When intermetallic CaLuRh$_{2}$ (Cmmm, no. 65) is calculated with PBEsol, the unit-cell volume is 149.1 Å³ and the number of formula units Z is 2.

When orthorhombic Ba₂AuN (Cmcm, #63) is calculated with vdW-DF3-opt2, the unit-cell volume (Z = 4) is 432.5 Å³.

We ran r2SCAN on intermetallic Ta$_{2}$Ir$_{3}$Co$_{3}$ (Pm, no. 6) and found that its unit-cell volume (8 atoms) is 107.6 Å³ and its volume per atom is 13.46 Å³.

When InAl$_{2}$As$_{2}$Sb (Cm, no. 8) is calculated with r2SCAN+rVV10, the unit-cell volume (Z = 2) is 316.8 Å³ and the volume per atom is 26.40 Å³.

When intermetallic NbMo$_{3}$ (P4/mmm, no. 123) is calculated with PBEsol, the unit-cell volume (4 atoms) is 63.30 Å³.

When Ba5EuAu20Zn2 (Pmm2) is calculated with PBE+U, the unit-cell volume is 669.2 Å³ and the number of atoms in the cell is 28.

We ran MACE-MPA-0 (machine-learned potential) on the titanium molybdenum silicide TiMoSi$_{4}$ (F222, no. 22) and found that its unit-cell volume (Z = 4) is 329.5 Å³.

When tetragonal RuSbO₄ (I4₁md, #109) is calculated with r2SCAN, the unit-cell volume (Z = 4) is 270.5 Å³ and the volume per atom is 11.27 Å³.

When B$_{2}$NAs (P$\bar{6}$m2, no. 187) is calculated with rev-vdW-DF2, the unit-cell volume is 53.46 Å³ and the number of atoms in the cell is 4.

When the yttrium boride Y$_{4}$B (P2/m, no. 10) is calculated with r2SCAN, the unit-cell volume is 555.4 Å³ and the number of atoms in the cell is 20.

When the titanium niobium tungsten carbide Ti$_{3}$Nb$_{4}$WC$_{8}$ (R$\bar{3}$m, no. 166) is calculated with r2SCAN, the unit-cell volume (hexagonal axes) is 513.6 Å³ and the number of atoms in the cell is 48.

We ran PET-OMat-S (machine-learned potential) on BaPt2P (I41/amd) and found that its unit-cell volume (Z = 4) is 430.8 Å³ and its volume per atom is 26.92 Å³.